Calculated properties

Ti4CAs2P (P-3m1, no. 164)
functional: r2SCAN meta-GGA
ρ × λ (worst axis): 26.1 ×10⁻¹⁶ Ω m²

TlLiO (C2/m, no. 12)
functional: MACE-MPA-0+D3(BJ) (machine-learned potential)
remark: without LO-TO splitting
highest Γ-point phonon frequency: 500 cm-1

R-3c NdAlO3(10-14) on Pm-3m SrTiO3(110)
functional: r²SCAN+rVV10 with HSE06 band edges
remark: 4f levels left out
valence band offset ΔE_v (positive if lower in SrTiO3): -0.220 eV
conduction band offset ΔE_c (positive if lower in SrTiO3): 2.12 eV

Ga4GeSb2Te (I-42m), Sb on Ge's site, in the growth that favours it most
functional: r²SCAN+rVV10 with HSE06 band edges
ΔH_f (E_F = E_VBM + E_g/2): 0.44 eV

NaAu3MnTe4 (P-43m)
functional: DFT (PBEsol)
magnetic moment per atom: 0.34 μ_B/atom

YbGaAlSe2S2 (P4), (100) surface
functional: r2SCAN meta-GGA
remark: perhaps lowered by a distortion
surface energy γ: 0.50 J/m²

zinc-blende ZnS (F-43m), C on S's site
functional: r²SCAN with HSE06 band edges
transition level ε(+1/0) measured from the VBM: 0.45 eV
transition level ε(+1/0) measured down from the CBM: 2.92 eV

manganese selenide (P6_3/mmc, no. 194), spins up-down-up-down
functional: HISS
magnetic moment per atom: 0.00 μ_B/atom

strontium selenite (P2_1/m, no. 11)
functional: r2SCAN meta-GGA
calculated lowest direct bandgap: 4.166 eV

δ1-lithium zinc phosphate, at 300 K
functional: r2SCAN meta-GGA
frequency at 50% cumulative lattice thermal conductivity for 100 nm grains: 65 cm-1
frequency at 90% cumulative lattice thermal conductivity for 100 nm grains: 107 cm-1

MgN2H6I2 (C2/m, no. 12)
functional: r²SCAN+rVV10
ΔE_hull: 0.0 meV atom⁻¹
crystal binding energy relative to isolated atoms: 3.29 eV/atom
density: 3.13 g/cm3
formation energy E_f calculated with spin–orbit coupling (SOC): -0.712 eV/atom

cesium thiocyanate (Pnma, no. 62)
functional: revTPSS
remark: from a calculation that gave no moduli
elastic modulus C11: 15.4 GPa
elastic modulus C12: 2.9 GPa
elastic modulus C13: 9.3 GPa
elastic modulus C33: 19.1 GPa
elastic modulus C44: 0.3 GPa
elastic modulus C66: 1.7 GPa